## rock-salt NbC in Fm-3m
rev-vdW-DF2 results
remark: the same as without the splitting, since it is a metal in rev-vdW-DF2
maximum phonon frequency at Γ with the non-analytical term correction: 529 cm-1

## pyrochlore yttrium dititanate in Fd-3m
PBEsol, harmonic, on the crystal relaxed again in that results
maximum phonon frequency at Γ with the non-analytical term correction: 772 cm-1

## AgAuTe4 in P2/c
SCAN results
remark: the same as without the splitting, since it is a metal in SCAN
maximum phonon frequency at Γ with the non-analytical term correction: 176 cm-1

## chalcopyrite CuGaS2 in I-42d
HSE06+D3 results
maximum phonon frequency at Γ with the non-analytical term correction: 415 cm-1

## scheelite-type strontium tungstate
r2SCAN+D3 results
maximum phonon frequency at Γ with the non-analytical term correction: 936 cm-1